{"compound": "trigonal Ba3 Nb2 O9 Sn1", "space_group": "P3̄m1", "method": "r2SCAN", "E_f [eV per atom]": -2.86}
{"compound": "monoclinic Mo1 Nb2 O6", "space_group": "C2", "method": "r2SCAN+rVV10", "E_f [eV per atom]": -2.58}
{"compound": "CaMg(AsO4)F", "space_group": "C2/c", "method": "r2SCAN", "E_f [eV per atom]": -2.73}
{"compound": "triclinic Bi2 O24 P6 V3", "space_group": "P1", "method": "r2SCAN+U", "E_f [eV per atom]": -2.31}
{"compound": "tetragonal Mo3 Ta4", "space_group": "I4/mmm", "method": "r2SCAN", "E_f [eV per atom]": -0.17}
{"compound": "trigonal Ga1 Rh3 Sc2", "space_group": "P3̄m1", "method": "r2SCAN", "E_f [eV per atom]": -1.03}
{"compound": "hexagonal Se8 Ta1 V3", "space_group": "P6̄m2", "method": "r2SCAN+rVV10", "E_f [eV per atom]": -0.87}
{"compound": "Ni3Pt", "space_group": "Pnma", "method": "r2SCAN", "E_f [eV per atom]": -0.06}
{"compound": "trigonal Ca2 Pb1 S3", "space_group": "P3̄m1", "method": "r2SCAN+rVV10", "E_f [eV per atom]": -1.87}
{"compound": "tetragonal Ba1 Ca3 Se4", "space_group": "I4/mmm", "method": "PET-OMAD-S (machine-learned potential)", "E_f [eV per atom]": -1.97}
{"compound": "tetragonal Hf1 Sc2 Si1", "space_group": "P4₂/n", "method": "r2SCAN", "E_f [eV per atom]": -0.48}
{"compound": "orthorhombic Fe2 Pd3 Pt1", "space_group": "Cmmm", "method": "r2SCAN", "E_f [eV per atom]": -0.18}
{"compound": "triclinic Ca1 N5 O1 Ta3", "space_group": "P1", "method": "r2SCAN", "E_f [eV per atom]": -1.61}
{"compound": "trigonal Cr1 O6 Te1 Zn1", "space_group": "P3̄1c", "method": "r2SCAN", "E_f [eV per atom]": -1.52}
{"compound": "monoclinic Bi1 Eu1 N1 O5", "space_group": "Cm", "method": "r2SCAN", "E_f [eV per atom]": -1.51}
{"compound": "orthorhombic Si1 W1 Zr1", "space_group": "Ima2", "method": "PBEsol", "E_f [eV per atom]": -0.47}
{"compound": "orthorhombic Ni4 Zn3 Zr1", "space_group": "Pmma", "method": "r2SCAN", "E_f [eV per atom]": -0.30}
{"compound": "La4InO3", "space_group": "P63/mmc", "method": "r2SCAN", "E_f [eV per atom]": -2.36}
{"compound": "trigonal SrGe₂", "method": "rVV10", "E_f [eV per atom]": -0.52}
{"compound": "CsSnI3", "space_group": "Pnma", "method": "r2SCANh", "remark": "it relaxed far from the starting structure", "E_f [eV per atom]": -1.08}
{"compound": "monoclinic Hf1 Sc6 Zr3", "space_group": "P2₁/m", "method": "r2SCAN", "E_f [eV per atom]": 0.05}
{"compound": "IrCu2", "space_group": "Immm", "method": "PBEsol", "E_f [eV per atom]": 0.18}
{"compound": "orthorhombic Na3 O4 Pa1", "space_group": "Fmmm", "method": "r2SCAN", "E_f [eV per atom]": -2.73}
{"compound": "hexagonal Ni6 Sb1 Zn1", "space_group": "P6̄m2", "method": "r2SCAN", "E_f [eV per atom]": -0.10}